Computed values

Au2SnSeS2 (#36), (100) slab / r2SCAN+rVV10 / surface energy per unit area: 0.18 J/m^2
Mg6RhAg (#139), (100) slab, 9.1 Å thin film / HSE06 (remark: doubtful: it includes the strain energy of another functional's geometry) / surface energy per unit area: 0.94 J/m^2